Simulation summary

formula; symmetry; theory; result
AlRhSc; Imma, orthorhombic; r2SCAN; "interband ε2 (3 eV) 13; interband ε2 (5 eV) 7.1"
AgCa4Ga; C2/c, monoclinic; r2SCAN; "width of hyperbolic range 0.00 eV; mean interband ε2 from 800 to 2500 nm 35"
C19H13Cl2NO2S; P-1, triclinic; HSE06; calculated band gap 3.90 eV
Ni2PtZn; P4/mmm; r2SCAN + spin-orbit coupling; orbital moments (spins along c, Pt) 0.042 μB